r2SCAN+rVV10 gives AuSnTe4 (P2/m) a main component V_zz of the EFG tensor at Sn of 2.84 ×10²¹ V/m² and a η_Q(Sn) of 0.96.

r2SCAN predicts that chalcopyrite CuBS₂ has a phonon thermal conductivity κ_ph in the direction where it is highest, from the Boltzmann equation with r2SCAN at 300 K of 12.80 W m⁻¹ K⁻¹.

r2SCAN predicts that rhombohedral Ta₄Nb₂Mn₇H₃ (R32, No. 155) has a total magnetic moment per atom of 0.00 μB per atom.

r2SCAN with HSE06 band edges gives a vacancy on the selenium sublattice (V_Se) in chalcopyrite CuInSe₂ (in the growth regime where the defect forms most readily) a defect formation enthalpy with the Fermi energy at midgap of 1.35 eV.

HSE06 gives cubic Cs₂B₁₂H₁₂ (Fm-3, No. 202) a theoretical direct band gap of 6.47 eV and a theoretical SOC-corrected band gap of 6.47 eV.

HSE06 predicts that a zirconium–oxygen divacancy (V_Zr–V_O) in ordered Hf₀.₅Zr₀.₅O₂ (Pc, No. 7) (ordered alloy) (remark: v_O–v_Zr(-6) may not be converged) has a (-4/-6) defect level above the top of the valence band of 5.52 eV and a (-4/-6) defect level below the bottom of the conduction band of 0.06 eV.

r2SCAN predicts that monoclinic SrCa₂F₇ (Cm, No. 8) has a single-crystal elastic constant C11 of 129 GPa, a single-crystal elastic constant C12 of 71.5 GPa, a single-crystal elastic constant C13 of 45.2 GPa, a single-crystal elastic constant C22 of 128 GPa, a single-crystal elastic constant C23 of 57.6 GPa and a single-crystal elastic constant C33 of 118 GPa.

r2SCAN gives hexagonal LuYO₃ (P6₃/mmc, No. 194) an elongation ratio of the Wulff shape of 1.43, a flatness of the equilibrium crystal shape of 1, a surface area fraction of the dominant form on the equilibrium crystal shape of 53 %, a surface energy weighted by Wulff facet area fractions of 1.27 J/m², an E_f of a 5 nm nanoparticle of -3.640 eV per atom and a sphericity Ψ of the equilibrium particle shape of 0.92.